Computed values

- trigonal TaSi3C2Ge2 [P3m1, No. 156]: r2SCAN+rVV10 unit cell volume (8 atoms) 118.5 Å³, volume per atom 14.81 Å³